Simulation summary

Within Boltzmann equation in r²SCAN+rVV10, zinc gallium tin phosphide (ZnGa₂SnP₄) (I-4) (temperature: 300) is found to have an average lattice thermal conductivity at 300 K (r2SCAN+rVV10) of 48.9 W/m-K, a worst-direction phonon thermal conductivity k_ph at 300 K (Boltzmann transport, r2SCAN) of 47.59 W/m-K, a ratio of maximum to minimum directional lattice thermal conductivity at 300 K from the Boltzmann transport equation with the r2SCAN functional of 1.04, a mean phonon Γ/ω at 300 K (r2SCAN BTE) of 0.40 % and a wave-like tunneling fraction of the lattice thermal conductivity at 300 K from the Boltzmann transport equation with r2SCAN of 0.14 %.